Q: What does PET-OMat-S (machine-learned potential) give for Pt3Al (space group I4/mcm)?
A: The conventional cell volume (Z = 4) is 241.4 Å³ and the volume per atom is 15.09 Å³.